First-principles data

Rh, substitutional vanadium impurity, dopant: V, 6.25% | r²SCAN | density of states within about 0.4 eV of the Fermi level 1.222 states/eV per atom
In5GaTe4Se2 (space group P3m1) | PBEsol | density of states within about 0.4 eV of the Fermi level 0.429 states/eV per atom
Ba3Pd4Au4 (space group I-42m), neutral nitrogen in an interstitial position, cell size N_atoms = 33 | PBEsol (remark: doubtful: the average over energy may be far from the value at the Fermi level itself, and can even change the other way) | density of states within about 0.4 eV of the Fermi level 0.277 states/eV per atom
Ta3V2 (space group Fmmm) | LDA | density of states within about 0.4 eV of the Fermi level 1.504 states/eV per atom
Ta2CN (space group Amm2) | SOGGA | density of states within about 0.4 eV of the Fermi level 0.328 states/eV per atom
RbLiIrCl6 (space group P312) | r²SCAN | density of states within about 0.4 eV of the Fermi level 0.516 states/eV per atom | spin polarisation near the Fermi level -61.47 % | largest spin moment on one atom 0.598 μB
ScNbPd6 (space group P4/mmm), neutral niobium-on-scandium antisite defect, cell size N_atoms = 32 | r²SCAN | density of states within about 0.4 eV of the Fermi level 0.712 states/eV per atom
SrMg5In2 (space group Immm), tin at the indium position, 1-in-6 replacement | PBEsol | density of states within about 0.4 eV of the Fermi level 0.380 states/eV per atom
Ca2LaYGa4Ge4 (space group C2/m) | LDA | density of states within about 0.4 eV of the Fermi level 0.349 states/eV per atom
TiAu4Zn3 (space group P4/mmm), neutral Au-on-Ti antisite, 32-atom cell | N12 | density of states within about 0.4 eV of the Fermi level 0.493 states/eV per atom
Hf3Co2Ni4Si6 (space group C2/m), neutral silicon-site vacancy (site 1 of 3), cell size N_atoms = 45 | PBEsol | density of states within about 0.4 eV of the Fermi level 0.647 states/eV per atom | spin polarisation near the Fermi level -1.24 % | net spin moment of the cell 1.853 μB | largest spin moment on one atom 0.337 μB
LaPdCuZn (space group R3m), neutral Cu-on-Pd antisite, 32-atom cell | N12 | density of states within about 0.4 eV of the Fermi level 0.688 states/eV per atom
Bi5SbAs3Se3 (space group Cm) | r²SCAN | density of states within about 0.4 eV of the Fermi level 0.468 states/eV per atom | highest zone-centre vibration of the computed cell 160.2 cm⁻¹ | energy of mixing from Bi2AsSe and Sb2AsSe in the R-3m structure 0.183 meV/atom
Ta5Mo3 (space group Pmm2), neutral Mo vacancy (next to 4 Mo and 4 Ta), 32-atom cell | r²SCAN | density of states within about 0.4 eV of the Fermi level 0.862 states/eV per atom
AgMg3Zn2 (space group Amm2) | OFR2 | density of states within about 0.4 eV of the Fermi level 0.259 states/eV per atom | energy of mixing from AgZn5 and AgMg5 in the P-62m structure -32.85 meV/atom
1T-VS2, tellurium at the vanadium position, dopant: Te, 11.1% | mBEEF | density of states within about 0.4 eV of the Fermi level 0.352 states/eV per atom | spin polarisation near the Fermi level 68.68 % | net spin moment of the cell 8.788 μB | largest spin moment on one atom 1.424 μB